| Crystal | Symmetry | Method | Result |
|---|---|---|---|
| La2SbO2 | I4/mmm | r²SCAN | Sb NQCC (absolute value) 472 MHz; highest nuclear quadrupole resonance frequency of antimony 142 MHz; principal component of the electric field gradient at the oxygen site 0.67 ×10²¹ V/m²; O quadrupolar asymmetry parameter η_Q 0.00; O NQCC (absolute value) 0.416 MHz; highest nuclear quadrupole resonance frequency of oxygen 0.125 MHz |
| monoclinic SrAsP2 | C2/m | r²SCAN | As NQCC (absolute value) 133 MHz; highest nuclear quadrupole resonance frequency of arsenic 66.8 MHz; principal component of the electric field gradient at the phosphorus site -11.8 ×10²¹ V/m²; P quadrupolar asymmetry parameter η_Q 0.69 |
| BaEuCu2Te2F2 | P4mm | r²SCAN | Eu NQCC (absolute value) 163 MHz; highest nuclear quadrupole resonance frequency of europium 48.8 MHz; principal component of the electric field gradient at the copper site 0.52 ×10²¹ V/m²; Cu quadrupolar asymmetry parameter η_Q 0.12; Cu NQCC (absolute value) 2.76 MHz; highest nuclear quadrupole resonance frequency of copper 1.38 MHz |
| Ce2GdRu2 | C2/c | r²SCAN | Ru NQCC (absolute value) 167 MHz; highest nuclear quadrupole resonance frequency of ruthenium 46.3 MHz |
| tetragonal Hf2VZn | P4/mmm | r²SCAN | V NQCC (absolute value) 3.37 MHz; highest nuclear quadrupole resonance frequency of vanadium 0.722 MHz; principal component of the electric field gradient at the zinc site -0.06 ×10²¹ V/m²; Zn quadrupolar asymmetry parameter η_Q 0.00; Zn NQCC (absolute value) 0.173 MHz; highest nuclear quadrupole resonance frequency of zinc 0.052 MHz |
| Sr3ZnPdO6 | R-3c | r²SCAN | Zn NQCC (absolute value) 11.5 MHz; highest nuclear quadrupole resonance frequency of zinc 3.44 MHz; principal component of the electric field gradient at the oxygen site 10.4 ×10²¹ V/m²; O quadrupolar asymmetry parameter η_Q 0.44; O NQCC (absolute value) 6.42 MHz; highest nuclear quadrupole resonance frequency of oxygen 1.86 MHz |
| monoclinic RbNaCN2 | P2/c | r²SCAN | Na NQCC (absolute value) 3.84 MHz; highest nuclear quadrupole resonance frequency of sodium 2.16 MHz; principal component of the electric field gradient at the carbon site -3.82 ×10²¹ V/m²; C quadrupolar asymmetry parameter η_Q 0.04; principal component of the electric field gradient at the nitrogen site 1.40 ×10²¹ V/m²; N quadrupolar asymmetry parameter η_Q 0.40 |
| orthorhombic RbGaSnTe3 | Cmcm | r2SCAN+rVV10 | Ga NQCC (absolute value) 21.8 MHz; highest nuclear quadrupole resonance frequency of gallium 11.2 MHz; principal component of the electric field gradient at the tin site 0.95 ×10²¹ V/m²; Sn quadrupolar asymmetry parameter η_Q 0.81 |
| orthorhombic Sc3MgZn | Cmcm | r²SCAN | Zn NQCC (absolute value) 0.977 MHz; highest nuclear quadrupole resonance frequency of zinc 0.291 MHz |
| Hf2InAl | P4/mmm | r²SCAN | In NQCC (absolute value) 246 MHz; highest nuclear quadrupole resonance frequency of indium 40.9 MHz; principal component of the electric field gradient at the aluminum site -2.84 ×10²¹ V/m²; Al quadrupolar asymmetry parameter η_Q 0.00; Al NQCC (absolute value) 10.1 MHz; highest nuclear quadrupole resonance frequency of aluminum 3.02 MHz |
| ScNi5Sb | P4/mmm | r²SCAN | Sb NQCC (absolute value) 26.3 MHz; highest nuclear quadrupole resonance frequency of antimony 7.88 MHz |
| tetragonal CaSbSe2F | P4/nmm | r2SCAN+rVV10 | Sb NQCC (absolute value) 180 MHz; highest nuclear quadrupole resonance frequency of antimony 53.9 MHz; principal component of the electric field gradient at the fluorine site -0.24 ×10²¹ V/m²; F quadrupolar asymmetry parameter η_Q 0.00 |